At the PBEsol level, Ru4Cu (I4/m) shows a cell volume V (10 atoms) of 130.6 Å³.
At the revPBE+D3(BJ) level, BAlSb2 (P-4m2, no. 115) shows a cell volume V (4 atoms) of 91.35 Å³.